DFT results

DFT-r2SCAN predicts that the (110) surface of MgRuRhSi (space group F-43m) (6.3 Å film) has a work function of 4.3 eV. DFT-r2SCAN predicts that the (0001) surface of ErOs2 (space group P63/mmc) (ending in Er over 3 Os) has a work function of 2.0 eV. DFT-r2SCAN predicts that the (110) surface plane of tetragonal NbMoCr2C2 (niobium molybdenum chromium carbide) (space group P4mm, No. 99) (thickness t = 8.6 Å) has a work function of 4.6 eV. DFT-r2SCAN predicts that the (3-2-12) rhombohedral intermetallic Gd3Pd4 surface (space group R-3, No. 148) has a work function of 3.4 eV. r²SCAN+rVV10 gives the (101) tetragonal AsCuIn2Se2 surface (space group I-4m2, No. 119) (Se termination above In) a work function of 4.7 eV. DFT-r2SCAN gives the (103) surface of CaPtCuSi2 (space group I-4m2) (ending in Pt over Si) a work function of 4.0 eV. DFT-PBEsol gives the (001) monoclinic intermetallic V10Mn surface (space group C2/m, No. 12) (thickness t = 4.9 Å) a work function of 4.0 eV. DFT-r2SCAN gives the (101) tetragonal intermetallic LaMn4Al8 surface (space group I4/mmm, No. 139) (LaMn2Al2 termination above Al) a work function of 3.5 eV.